Calculated properties

| Formula | Space group | Case | Method | Remark | mh* (harmonic average over directions) [m0] |
|---|---|---|---|---|---|
| Rb₂LaBiS₄ | P2/m | - | r2SCAN meta-GGA | - | 0.719 |
| Sr₂NCl | R-3m | on the lattice of Ca2NCl | r2SCAN meta-GGA | doubtful | 2.067 |